Computed values

When WNb3Se8 in Cm is calculated with HSE, the computed single-spin-channel band gap is 0.69 eV.
When Ta3IrK2O12 in R-3m is calculated with HSE, the computed single-spin-channel band gap is 1.97 eV.
When Rh3K8O8 in C2/m is calculated with HSE, the computed single-spin-channel band gap is 1.85 eV.
We ran HSE on W3InCs2O12 in R-3m and found that its computed single-spin-channel band gap is 4.04 eV.
We ran HSE on InNi5Se8 in F-43m and found that its computed single-spin-channel band gap is 1.57 eV.
When ScFeCo2Sb2 in Pmn21 is calculated with HSE, the computed single-spin-channel band gap is 0.97 eV.
When Ti3RhBa4O12 in P3m1 is calculated with HSE, the computed single-spin-channel band gap is 2.86 eV.
We ran HSE on ZnPt2O6 in P-31m and found that its computed single-spin-channel band gap is 3.39 eV.
We ran HSE on AgMn2Se4 in P2/m and found that its computed single-spin-channel band gap is 1.96 eV.